DFT results

Task: estimate the r2SCAN+rVV10 result for ThBa2Li2Se5 (C2/m).
Answer: NN Li–Se separation 2.42 Å, NN Th–Se separation 2.87 Å and NN Ba–Se separation 3.21 Å